First-principles data

r2SCAN meta-GGA run on CaPtAuAl5 in Imm2 finished: nearest neighbours (Pt–Al) = 2.41 Å, nearest neighbours (Au–Al) = 2.48 Å, nearest neighbours (Ca–Au) = 3.17 Å
r2SCAN meta-GGA run on TlCePa2O8 in I-4m2 finished: nearest neighbours (Pa–O) = 2.30 Å, nearest neighbours (Ce–O) = 2.37 Å, nearest neighbours (Tl–O) = 2.46 Å